Simulation summary

- Ga2Al2P3As (space group R3m, rhombohedral): DFT (PBE) unit-cell volume (hexagonal axes) 516.7 Å³, number of atoms in the cell 24
- Mn2Pt5Ga (space group Pbam, orthorhombic): DFT (r2SCAN) unit-cell volume (Z = 2) 237.6 Å³, volume per atom 14.85 Å³
- LiPd2Zn (space group Fm-3m): MACE-MPA-0 (machine-learned potential) unit-cell volume 223.3 Å³, number of atoms in the cell 16
- ScTiPbN (space group P-3m1, trigonal): DFT (r2SCAN) unit-cell volume (Z = 2) 130.4 Å³, volume per atom 16.30 Å³